DFT results

compound & symmetry & system & method & result \\
\hline
La$_3$NS$_3$ & Pnma & - & r2SCAN + SOC & undoped Seebeck coefficient (a, 900 K) -718 μV/K; undoped Seebeck coefficient (b, 900 K) -702 μV/K; undoped Seebeck coefficient (c, 900 K) -878 μV/K \\
CsAgPo & P4/nmm & - & HSE06 & lowest optical phonon at the zone centre (negative if imaginary) 22.13 cm⁻¹ \\
NbW$_3$(PO$_4$)$_6$ & P1 & - & HSE06 & calculated band gap 0.5 eV \\
SmSI & R-3m & at 300 K & r2SCAN+rVV10 & cubic forces at classical thermal displacements percent of harmonic 18; four phonon percent of heat carrying phonons scattering 8; tunnelling percent of conductivity 3 \\
CuCdAl$_3$Sb$_2$Te$_3$ & Imm2 & - & r2SCAN+rVV10 & volume 29 Å³ per atom \\
K2LiScP2 & Ibam & - & HSE06 & calculated band gap 2.0 eV \\
C$_{12}$H$_9$Cl$_2$N$_3$O$_4$ & P-1 & - & HSE06 & calculated band gap 4.0 eV \\
La2Os2Cl & P63/mmc & - & r2SCAN+rVV10 & interband ε2 (3 eV) 10; interband ε2 (5 eV) 8.8 \\